- beta-Ga2O3 [C2/m], Al on Ga's site next to a vacancy of Ga: r²SCAN (remark: Al_Ga–v_Ga(+1) can rearrange into a lower defect; Al_Ga–v_Ga can rearrange into a lower defect; v_Ga(+1) can rearrange into a lower defect; the host may rearrange around v_Ga(+1); v_Ga can rearrange into a lower defect) binding energy (positive if they attract) (Al_Ga(0) + v_Ga(+1) → Al_Ga–v_Ga(+1)) -0.48 eV
- baddeleyite-type HfO₂, defect pair of lutetium substituting for hafnium and tungsten substituting for hafnium: r²SCAN binding energy (positive if they attract) (Lu_Hf(-1) + W_Hf(+2) → Lu_Hf–W_Hf(+1)) 0.57 eV, binding energy (positive if they attract) (Lu_Hf(-1) + W_Hf(+1) → Lu_Hf–W_Hf(0)) 0.32 eV, binding energy (positive if they attract) (Lu_Hf(-1) + W_Hf(0) → Lu_Hf–W_Hf(-1)) 0.09 eV, binding energy (positive if they attract) (Lu_Hf(-1) + W_Hf(-1) → Lu_Hf–W_Hf(-2)) -0.26 eV
- GaN, defect pair of indium substituting for gallium and interstitial gallium: r²SCAN binding energy (positive if they attract) (In_Ga(0) + Ga_i(+3) → In_Ga–Ga_i(+3)) 0.17 eV, binding energy (positive if they attract) (In_Ga(0) + Ga_i(+1) → In_Ga–Ga_i(+1)) 0.15 eV